Calculated properties

Task: estimate the DFT-r2SCAN result for alpha-tantalum hemicarbide (space group P-3m1).
Answer: shear modulus G 149 GPa and E 377 GPa

Task: estimate the DFT-r2SCAN result for monoclinic Sn2Ba6NBr (space group P21/c).
Answer: shear modulus G 14 GPa and E 35 GPa

Task: estimate the DFT-r2SCAN result for Ni12Al3Sb (space group P4/mmm).
Answer: shear modulus G 102 GPa, E 261 GPa, Poisson's ratio 0.28, theoretical density 8.28 g/cm3, bulk modulus (K) 198 GPa and universal elastic anisotropy (AU) 0.61

Task: estimate the DFT-r2SCAN result for triclinic RuLaCa2O6 (space group P-1).
Answer: shear modulus G 62.5 GPa, E 163 GPa, Poisson's ratio 0.31, theoretical density 5.21 g/cm3, bulk modulus (K) 140 GPa and universal elastic anisotropy (AU) 0.35

Q: What does DFT-r2SCAN give for orthorhombic Ga3Pt (space group Cmcm)?
A: The shear modulus G is 39.0 GPa, the E is 105 GPa, the Poisson's ratio is 0.35, the theoretical density is 10.1 g/cm3, the bulk modulus (K) is 114 GPa and the universal elastic anisotropy (AU) is 2.1.

Task: estimate the r2SCAN+rVV10 result for tetragonal K2N4O3 (space group P-421m).
Answer: shear modulus G 15 GPa and E 37 GPa

Task: estimate the r2SCAN+U result for β-VTeO4 (space group P21/c).
Answer: shear modulus G 30 GPa and E 71 GPa

Q: What does r2SCAN+U give for Ca2Fe3Sb(PO4)6 (space group R3)?
A: The shear modulus G is 56.1 GPa, the E is 143 GPa, the Poisson's ratio is 0.28, the theoretical density is 3.35 g/cm3, the bulk modulus (K) is 107 GPa and the universal elastic anisotropy (AU) is 0.06.

Task: estimate the DFT-r2SCAN result for rhombohedral AlGa2AgSc4 (space group R-3m).
Answer: shear modulus G 35.5 GPa, E 93.5 GPa, Poisson's ratio 0.32, theoretical density 4.91 g/cm3, bulk modulus (K) 85.0 GPa and universal elastic anisotropy (AU) 5.2

Task: estimate the DFT-r2SCAN result for orthorhombic Cu4ScY2Si4 (space group Immm).
Answer: shear modulus G 84.6 GPa, E 205 GPa, Poisson's ratio 0.21, theoretical density 5.50 g/cm3, bulk modulus (K) 117 GPa and universal elastic anisotropy (AU) 0.05

Q: What does DFT-r2SCAN give for orthorhombic BeZnSe2 (space group Pna21)?
A: The shear modulus G is 40.7 GPa, the E is 103 GPa, the Poisson's ratio is 0.26, the theoretical density is 4.88 g/cm3, the bulk modulus (K) is 71.8 GPa and the universal elastic anisotropy (AU) is 0.19.

Task: estimate the DFT-r2SCAN result for rhombohedral Al2CaP2Te (space group R3m).
Answer: shear modulus G 37 GPa and E 93 GPa

Task: estimate the DFT-PBEsol result for rhombohedral MnSr4O6 (space group R-3c).
Answer: shear modulus G 60 GPa and E 150 GPa

Task: estimate the r2SCAN+U result for triclinic V2TiO7 (space group P1).
Answer: shear modulus G 58 GPa and E 151 GPa

Q: What does DFT-r2SCAN give for Cu2AuVSe4 (space group P-42m)?
A: The shear modulus G is 20 GPa and the E is 52 GPa.

Q: What does DFT-r2SCAN give for cubic AlIrFeTa (space group F-43m)?
A: The shear modulus G is 97.4 GPa, the E is 256 GPa, the Poisson's ratio is 0.31, the theoretical density is 13.3 g/cm3, the bulk modulus (K) is 226 GPa and the universal elastic anisotropy (AU) is 0.60.

Q: What does DFT-r2SCAN give for hexagonal Rh3BaB2 (space group P6/mmm)?
A: The shear modulus G is 97.2 GPa, the E is 248 GPa, the Poisson's ratio is 0.28, the theoretical density is 9.19 g/cm3, the bulk modulus (K) is 186 GPa and the universal elastic anisotropy (AU) is 0.23.

Task: estimate the DFT-r2SCAN result for TcN (space group Im-3).
Answer: shear modulus G 156 GPa and E 385 GPa

Task: estimate the DFT-r2SCAN result for perovskite ZrLaO2N.
Answer: shear modulus G 94 GPa and E 240 GPa

Q: What does DFT-r2SCAN give for monoclinic FeHf2Sb (space group P21/m)?
A: The shear modulus G is 57.9 GPa, the E is 150 GPa, the Poisson's ratio is 0.29, the theoretical density is 11.3 g/cm3, the bulk modulus (K) is 119 GPa and the universal elastic anisotropy (AU) is 1.5.

Q: What does DFT-r2SCAN give for tetragonal Pd15MnMg4 (space group P4/mmm)?
A: The shear modulus G is 45 GPa and the E is 123 GPa.

Q: What does DFT-PBEsol give for trigonal Sn12Ag3VHf20 (space group P-31m)?
A: The shear modulus G is 58 GPa and the E is 152 GPa.

Task: estimate the r2SCAN+rVV10 result for La5As4Se (space group I4/mmm).
Answer: shear modulus G 43.7 GPa, E 109 GPa, Poisson's ratio 0.25, theoretical density 6.11 g/cm3, bulk modulus (K) 73.1 GPa and universal elastic anisotropy (AU) 1.0

Task: estimate the DFT-r2SCAN result for orthorhombic cobalt monoboride (space group Pnma).
Answer: shear modulus G 165 GPa, E 424 GPa, Poisson's ratio 0.28, theoretical density 7.67 g/cm3, bulk modulus (K) 325 GPa and universal elastic anisotropy (AU) 0.23
Experimentally, it has a density of 7.25 g/cm³ (291 K).